DFT results

r²SCAN+U run on WZnO3 in C2/m finished: gain of the lowest order found, collinear or not, over the try's own = 0.0 meV per magnetic atom, gain of a non-collinear order with the crystal held = 0.0 meV per magnetic atom, gain of a non-collinear order over the lowest collinear one = 0.0 meV per magnetic atom, gain of a non-coplanar order over the lowest flat or collinear one = 0.0 meV per magnetic atom, lead of the lowest order, collinear or not, over parallel spins = 128 meV per magnetic atom, magnetisation with spins free to turn = 0.00 T